Simulation summary

Calculations on GaOCl [Pca21, no. 29] with HSE06 with spin-orbit coupling yield a valley splitting of the valence edge in HSE06 of 0.000 meV.